Calculated properties

Crystal & Space group & Case & Method & Remark & Result \\
\hline
wurtzite AlN & - & Li(Al)-Li(Al) pair & DFT-r2SCAN & the host may rearrange around Li_Al–Li_Al(0); Li_Al–Li_Al can rearrange into a lower defect & transition level above valence band (0/-1) 0.60 eV \\
Ca2TiO4 (calcium titanium oxide) & #62 & H(i) & DD-RSH-CAM & - & transition level above valence band (+1/-1) 5.31 eV; transition level below conduction band (+1/-1) 2.34 eV \\
Ca2ZrO4 (calcium zirconium oxide) & #55 & Zr(i) & DD-RSH-CAM & further charges may be stable & transition level above valence band (+1/0) 6.07 eV; transition level below conduction band (+1/0) 0.87 eV \\
O4Se4TiY4 & #12 & V(O), Wyckoff position 4i (0.32, 0, 0.59) & r2SCAN with HSE06 band edges & further charges may be stable; By its imaginary polar vibration the perfect crystal would distort at 0 K, and these numbers are for the undistorted form & transition level above valence band (+2/+1) 1.18 eV; transition level below conduction band (+2/+1) 0.01 eV; transition level above valence band (+1/0) 1.19 eV; transition level below conduction band (+1/0) 0.00 eV \\
ZrO2 (zirconium oxide) & #137 & As(O) & DFT-HSE06 & further charges may be stable & transition level above valence band (+1/-1) 3.69 eV; transition level below conduction band (+1/-1) 2.03 eV \\
HgIn4P4S & #160 & Sn(In), site at 0 0 0.4, multiplicity 3, Wyckoff letter a & DFT-HSE06 & - & transition level above valence band (+1/0) 1.17 eV; transition level below conduction band (+1/0) 0.00 eV \\
Hf3O3N2 & Cmcm & O vacancy, site 8f at 0 0.04 0.12 & DD-RSH-CAM & further charges may be stable & transition level above valence band (+2/+1) 2.79 eV; transition level below conduction band (+2/+1) 2.63 eV; transition level above valence band (+1/0) 3.43 eV; transition level below conduction band (+1/0) 1.99 eV; transition level above valence band (0/-1) 4.84 eV; transition level below conduction band (0/-1) 0.58 eV \\
ScGa3N4 & Cm & Ga on N's site, site 2a at 0.31 0 0.3 & DFT-HSE06 & further charges may be stable & transition level above valence band (+4/+3) 1.47 eV; transition level below conduction band (+4/+3) 1.92 eV; transition level above valence band (+3/+2) 1.50 eV; transition level below conduction band (+3/+2) 1.89 eV; transition level above valence band (+2/+1) 1.80 eV; transition level below conduction band (+2/+1) 1.59 eV \\
Ba2Sn3O8 (barium tin oxide) & #12 & N(O), Wyckoff position 4i (0.09, 0, 0.4) & DFT-HSE06 & - & transition level above valence band (+3/+2) 0.29 eV; transition level below conduction band (+3/+2) 3.58 eV; transition level above valence band (0/-1) 1.96 eV; transition level below conduction band (0/-1) 1.90 eV \\
KLi4NbO5 (potassium lithium niobium oxide) & #2 & N(O), Wyckoff position 2i (0.42, 0.71, 0.87) & DFT-HSE06 & - & transition level above valence band (+3/+2) 0.96 eV; transition level below conduction band (+3/+2) 4.64 eV; transition level above valence band (+2/0) 1.53 eV; transition level below conduction band (+2/0) 4.07 eV; transition level above valence band (0/-1) 1.89 eV; transition level below conduction band (0/-1) 3.70 eV \\
Zn2AlO2N & Cmc21 & interstitial H & r2SCAN with HSE06 band edges & - & transition level above valence band (+1/0) 3.26 eV; transition level below conduction band (+1/0) 0.05 eV \\
X1-La2O5Si & - & Al(Si) & r2SCAN with HSE06 band edges & further charges may be stable & transition level above valence band (0/-1) 0.97 eV; transition level below conduction band (0/-1) 5.26 eV \\